LiMg2Zn (Fm-3m); r2SCAN meta-GGA; calculated band gap: 0.00 eV
Ca2ZnGe3 (P63/mmc); r2SCAN meta-GGA; states at the Fermi level per eV per atom of its element (Ca 3d): 0.087; states at the Fermi level per eV per atom of its element (Zn 3d): 0.003; states at the Fermi level per eV per atom of its element (Ge 4s): 0.031; states at the Fermi level per eV per atom of its element (Ge 4p): 0.11
hafnon (HfSiO₄), P-N pair (PSi–NO); PBE0 (remark: N_O–P_Si(-4) has rearranged away from the named sites; some electrons of N_O–P_Si(-4) may be the host's own); transition level above valence band (-2/-4): 7.28 eV
AgCo₂O₄ (P2/c); PET-OMat, harmonic, on a structure that the potential relaxed and DFT didn't; lowest optical phonon at Γ (negative if imaginary) by a learned potential: 85 cm⁻¹; highest phonon at Γ without the LO shift by a learned potential: 640 cm⁻¹; lowest phonon among the waves that double the cell (negative if imaginary) by a learned potential: 31 cm⁻¹; most imaginary phonon (negative, or 0 if there is none) by a learned potential: 0 cm⁻¹; top of the phonon spectrum by a learned potential: 640 cm⁻¹; mean phonon frequency by a learned potential: 382 cm⁻¹
CsNa₇S₂₀ (P2₁/c); HSE06 hybrid DFT; calculated least direct gap: 2.85 eV; density: 2.15 g/cm³; energy above competing phases: 7 meV/atom
TiPd8In2 (C2/m); r2SCAN meta-GGA; interband ε2 (3 eV): 13; interband ε2 (5 eV): 5.6
ZnSnSbAs (R3m); r2SCAN+SOC (remark: The undoped crystal's own electrons and holes change the coefficient by 10 μV/K or more up to 10¹⁹ per cm³ at 300 K, up to 10²⁰ at 600 K and up to 10²⁰ at 900 K, and the second set's often at heavier doping and lower temperature too. Those values, of which some even have their sign reversed, hang on the overlap, and on giving electrons and holes the same relaxation time. r2SCAN can close a real gap. HSE06 gives these bands a gap of 0.24 eV); undoped Seebeck coefficient (a, 300 K): 1 μV/K; undoped Seebeck coefficient (a, 600 K): -15 μV/K; undoped Seebeck coefficient (a, 900 K): -15 μV/K; undoped Seebeck coefficient (c, 300 K): -197 μV/K; undoped Seebeck coefficient (c, 600 K): -180 μV/K; undoped Seebeck coefficient (c, 900 K): -167 μV/K
Y₂Pd₆In (P-3m1); SevenNet-0 (machine-learned potential); energy of formation: -0.70 eV/atom